Simulation summary

crystal & space group & method & result \\
\hline
MnZr$_{2}$N$_{3}$ (manganese zirconium nitride) & No. 71 & r2SCAN & volume of the conventional unit cell 132.8 Å³; number of formula units Z 2 \\
Mo-Zn compound MoZn$_{6}$ & No. 225 & vdW-DF-cx & cell volume V 431.6 Å³; number of atoms in the cell 28 \\
BaGaTaO$_{5}$ (barium gallium tantalum oxide) & No. 15 & r2SCAN & volume of the conventional unit cell (Z = 4) 462.7 Å³; volume per atom 14.46 Å³ \\
Nb-W compound Nb$_{4}$W$_{5}$ & No. 164 & WC & unit cell volume (9 atoms) 148.0 Å³ \\
Ni-Cu compound Ni$_{2}$Cu$_{3}$ & No. 12 & PBEsol & cell volume V 108.7 Å³; number of atoms in the cell 10 \\
Li2HgSiSe4 & I-42m & vdW-DF2 & unit cell volume (16 atoms) 418.8 Å³ \\
Mg$_{2}$Zn$_{3}$S$_{4}$Se & No. 160 & SevenNet-0 (machine-learned potential) & cell volume (hexagonal axes) 661.4 Å³; number of formula units Z 3 \\
Sr-Rh compound SrRh$_{2}$ & No. 194 & r2SCAN & cell volume (12 atoms) 227.3 Å³ \\
C15 YAl$_{2}$ & - & PET-OMat-S (machine-learned potential) & volume of the conventional unit cell (24 atoms) 488.7 Å³ \\
InGa$_{2}$AlP$_{4}$ (indium gallium aluminum phosphide) & No. 111 & optB88-vdW & unit cell volume 178.4 Å³; number of formula units Z 1 \\
full-Heusler MnCo$_{2}$Sb & - & PBEsol & unit cell volume 208.6 Å³; number of atoms in the cell 16 \\
Mg$_{3}$ZnAl$_{3}$Ge$_{2}$ (magnesium zinc aluminum germanide) & No. 189 & r2SCAN & unit cell volume 160.7 Å³; number of atoms in the cell 9; volume per atom 17.85 Å³ \\
CdIn$_{2}$GeN$_{4}$ & No. 121 & HSE06+D3 & unit cell volume 221.9 Å³; number of atoms in the cell 16 \\
Li$_{3}$VO$_{4}$ (lithium vanadium oxide) & No. 215 & r2SCAN & unit cell volume (8 atoms) 83.60 Å³ \\
Co4HfZrSi4 & Cmmm & PBE & unit cell volume 268.9 Å³; number of formula units Z 2; volume per atom 13.44 Å³ \\
Cs5LiSbAs & R3m & PBEsol & unit-cell volume (hexagonal axes, 24 atoms) 1003 Å³; volume per atom 41.79 Å³ \\
C$_{10}$H$_{11}$Br$_{2}$CuNO$_{5}$S & No. 2 & r²SCAN+rVV10 & volume of the unit cell 660.9 Å³; number of formula units Z 2; volume per atom 10.66 Å³ \\
Y-Pb compound Y$_{5}$Pb$_{3}$ & No. 193 & PET-OMATPES (a learned potential that was trained on r²SCAN), at its own relaxed structure and not DFT's & unit cell volume 469.1 Å³; number of formula units Z 2 \\
TiTe$_{3}$ (titanium telluride) & No. 11 & rVV10 & unit cell volume 226.9 Å³; number of atoms in the cell 8 \\
trigonal Mg$_{3}$As$_{2}$ & - & revPBE & volume of the unit cell 111.2 Å³; number of atoms in the cell 5; volume per atom 22.24 Å³ \\
SiGe & P21/m & PBEsol & volume of the unit cell 255.5 Å³; number of atoms in the cell 12 \\
ZrTa$_{2}$MoS$_{8}$ (zirconium tantalum molybdenum sulfide) & No. 25 & r²SCAN+rVV10 & unit cell volume 240.2 Å³; number of atoms in the cell 12 \\
BNbO$_{4}$ & No. 216 & AM05 & cell volume V 438.9 Å³; number of atoms in the cell 24 \\
Mg-Pd-Al compound Mg$_{2}$PdAl & No. 194 & r2SCAN & unit-cell volume (Z = 2) 143.9 Å³ \\